Computed values

cubic Ba6HfO8 (Fm-3m) by r2SCAN => electron density of states mass 0.62 m_e, effective density of conduction states at 300 K 1.2e+19 per cm³, distance to the next conduction band 0.27 eV, hole mass 1.8 m_e, hole density of states mass 4.4 m_e, effective density of valence states at 300 K 2.3e+20 per cm³
Y2Ni2Zn (C2/c) by r2SCAN => volume 18 Å³ per atom
monoclinic CsGaHO10P3 (P2/c) by r2SCAN => calculated band gap 5.9 eV
orthorhombic MgO2 (magnesium peroxide) (Immm) by PBEsol (remark: without LO-TO splitting) => highest zone-center phonon 945 cm⁻¹
BaMg2Pt (Cmcm) by r2SCAN => elastic constant (C44) 19.6 GPa, elastic constant (C55) 29.6 GPa, elastic constant (C66) 21.8 GPa
Ga2TeS2 (I41md), Te on S's site by HSE06 => transition level below conduction band (0/-2) 0.25 eV
rhombohedral TiNBr (titanium nitride bromide) (R-3m), (0001) biaxial strain, ε = -0.75% by r2SCAN+rVV10 => hole mass (harmonic mean over directions) 0.997 m_e
tetragonal CoNa5O2S (P4/mmm) by r2SCAN => formation energy -1.3 eV per atom
monoclinic La2N2Te (C2/c) by r2SCAN => mean Bader charge (La) 1.76 e, mean Bader charge (N) -1.14 e, mean Bader charge (Te) -1.25 e
Li3SmBi2S6 (C2/m) by HSE06 (remark: 4f levels left out) => calculated least direct gap 2.91 eV
orthorhombic C3HfNbTi (Imm2) by r2SCAN => density 8.70 g/cm³, energy above competing phases 25 meV/atom, cohesive energy 7.62 eV/atom, states at Fermi level 0.28 per eV per atom
tetragonal Os3Si5Tb2 (P4/mnc) by r2SCAN => electrons per atom (filled shells, Tb 5d) 2.4, band centre from the Fermi level (filled shells, Tb 5d) -3.12 eV, electrons per atom (filled shells, Os 5d) 7.2, band centre from the Fermi level (filled shells, Os 5d) -3.22 eV, electrons per atom (filled shells, Si 3p) 2.7, band centre from the Fermi level (filled shells, Si 3p) -4.30 eV
TaGa2Co (F222) by optB88-vdW => density of states within about 0.4 eV of the Fermi level 0.709 states/eV per atom
triclinic BiO6VZn2 (P-1), neutral point defect v_Zn, under Zn-rich conditions, 2i site with fractional coordinates 0.28, 0.39, 0.67 by r2SCAN => change of net moment 0.0 μB
tetragonal Ag2ClI (I-42d) by r2SCAN+rVV10 => energy above hull 58 meV/atom, cohesive energy 2.69 eV/atom, density 5.24 g/cm³, formation energy with spin-orbit coupling -0.403 eV/atom
monoclinic KLa5O13V2 (C2/m) by r2SCAN shifted to the HSE06 gap => refractive index at long wavelengths 1.97, electronic permittivity 3.89, refractive index at 589 nm 2.01, birefringence at long wavelengths 0.027, birefringence at 589 nm 0.029, Abbe number 33